* RuSrLiF$_6$ (space group P312): r2SCAN meta-GGA average QTAIM atomic volume of Li 3.0 Å3, average QTAIM atomic volume of Sr 17.6 Å3, average QTAIM atomic volume of Ru 12.3 Å3, average QTAIM atomic volume of F 15.5 Å3
* CoAg$_2$Rb$_3$Cl$_9$ (space group P$\bar{3}$m1): r²SCAN+U+rVV10 nearest-neighbour bond length d(Co–Cl) 2.42 angstrom, nearest-neighbour bond length d(Ag–Cl) 2.52 angstrom, nearest-neighbour bond length d(Rb–Cl) 3.51 angstrom
* ordered Mg$_{0.5}$Hg$_{0.5}$Te (space group Pmn2$_1$), electrons in the conduction band: HSE06 + SOC peak thermoelectric power factor per relaxation time at room temperature 1.3 ×10¹⁰ W/(m K² s), peak thermoelectric power factor per relaxation time at 600 K 3.5 ×10¹⁰ W/(m K² s), peak thermoelectric power factor per relaxation time at 900 K 6.2 ×10¹⁰ W/(m K² s)
* Y4MnOS6 (space group P63mc, #186): r2SCAN meta-GGA upper bound on the polarization switching barrier 202 meV per atom, upper bound to the double-well depth of the polar distortion 202 meV per atom, upper bound on the theoretical polarization switching field 172 MV/cm, energy difference ΔE (non-polar reference minus polar structure) 202 meV per atom
* Ca3Ag2Au4 (space group C2/m): r2SCAN meta-GGA (remark: metallic, and in good metals electrons carry most of the heat) bulk modulus divided by modulus of rigidity 3.77, speed of sound (longitudinal) 3.07 km s⁻¹, transverse sound velocity 1.36 km s⁻¹, average sound velocity 1.53 km s⁻¹, Debye temperature T$_D$ 161 K, theoretical minimum κ$_L$ 0.40 W/(m K)
* Li$_5$Ge$_3$Sb (space group Amm2): r2SCAN meta-GGA median-to-maximum ratio of the plasma frequencies along the three principal axes 0.99, fraction of incident solar radiation absorbed by a flat surface 29 %, T$_{vis}$ (daylight, 10 nm thick film) 44 %, plasmonic quality factor −ε$_1$/ε$_2$ at 633 nm 2.17, R(633 nm) 68 %, reflectance contrast between polarisations at 633 nm 64 points
* C$_{13}$H$_9$N$_5$Cl$_2$ (space group P$\bar{1}$): r²SCAN+D4 net magnetic moment μ 0.00 μB/atom
* PtYCaSi$_3$ (space group Imm2): r2SCAN meta-GGA color coordinate L* 71, redness (a*) 4, yellowness (b*) -3, CIELAB chroma 5